[PBE] orthorhombic NaLiTa2O6 in #65: volume of the unit cell = 238.0 Å³, number of formula units Z = 2